Computed values

Formula & Symmetry & Method & Result \\
\hline
CuZrSiP & P4/nmm & PET-OMAD-S (machine-learned potential) & cell volume (8 atoms) 118.5 Å³ \\
Bi$_5$TlS$_8$ & Cm & r2SCAN+rVV10 & volume of the conventional unit cell (28 atoms) 808.4 Å³ \\
Fe4Ni15Sn & P4/mmm & DFT-r2SCAN & cell volume V (20 atoms) 224.0 Å³ \\
Cu$_3$Co$_2$Mo$_3$ & P2/m & DFT-r2SCAN & unit-cell volume (16 atoms) 206.1 Å³ \\
Pt$_2$Si$_2$S$_3$O$_3$ & Cm & SCAN+rVV10 & cell volume V 327.3 Å³; number of atoms in the cell 20 \\
Zn$_2$CuNi & Cmmm & DFT-r2SCAN & cell volume 96.00 Å³; number of atoms in the cell 8 \\
AlScK$_2$F$_4$Cl$_4$ & I4/mmm & DFT-PBEsol & volume of the unit cell (Z = 2) 479.1 Å³ \\
Pb$_2$Cd$_2$SSe$_3$ & P3m1 & SevenNet-0 (machine-learned potential) & unit cell volume 265.5 Å³; number of formula units Z 1 \\